First-principles data

Task: estimate the hybrid DFT (HSE06) result for TiTaNbCo [F-43m] (remark: doubtful: a missing or small moment may come from starting with too little spin, or none).
Answer: unit-cell volume (Z = 4) 243.3 Å³

Task: estimate the DFT (r2SCAN) result for CaGa2GeO6 [R-3].
Answer: conventional cell volume (hexagonal axes, Z = 3) 362.2 Å³

Q: What does vdW-DF-cx give for cobalt triantimonide [Im-3]?
A: The unit-cell volume (32 atoms) is 733.1 Å³.

Task: estimate the hybrid DFT (HSE06) result for Sc2BiSe [C2/m].
Answer: unit cell volume (Z = 2) 186.5 Å³ and volume per atom 23.31 Å³

Task: estimate the BEEF-vdW result for HfTiCu [P4/mmm].
Answer: unit-cell volume (Z = 2) 103.6 Å³

Task: estimate the DFT (PBEsol) result for powellite (calcium molybdate).
Answer: cell volume V 305.5 Å³ and number of formula units Z 4

Q: What does MACE-MPA-0 (machine-learned potential) give for CaZn2Sb2 [P-3m1]?
A: The unit cell volume is 131.6 Å³ and the number of atoms in the cell is 5.

Task: estimate the DFT (PBE) result for La3Ni2CuZn12 [P-62m].
Answer: unit cell volume (Z = 1) 323.8 Å³

Q: What does r2SCANh give for dolomite-type SrSn(BO3)2 [R-3]?
A: The unit-cell volume (hexagonal axes) is 355.2 Å³, the number of atoms in the cell is 30 and the volume per atom is 11.84 Å³.

Q: What does DFT (r2SCAN) give for ZrTi2N3 [C2/m]?
A: The volume of the unit cell is 250.9 Å³ and the number of atoms in the cell is 24.

Task: estimate the HSE06+D3 result for MgGa2Se2S2 [R-3m].
Answer: conventional cell volume (hexagonal axes) 454.9 Å³ and number of formula units Z 3

Q: What does LAK give for half-Heusler LiCdP [F-43m]?
A: The unit cell volume (12 atoms) is 237.6 Å³ and the volume per atom is 19.80 Å³.

Q: What does DFT (r2SCAN) give for α-sodium molybdate?
A: The conventional cell volume is 745.4 Å³, the number of atoms in the cell is 56 and the volume per atom is 13.31 Å³.

Task: estimate the DFT (r2SCAN) result for In2Ga2AsSb3 [Cm].
Answer: unit-cell volume 484.5 Å³ and number of formula units Z 2

Task: estimate the DFT (PBEsol) result for ZrNiSi [Pnma].
Answer: cell volume (Z = 4) 175.3 Å³ and volume per atom 14.61 Å³

Q: What does DFT (r2SCAN) give for SrAu2Al3 [P6/mmm]?
A: The unit cell volume (6 atoms) is 119.7 Å³.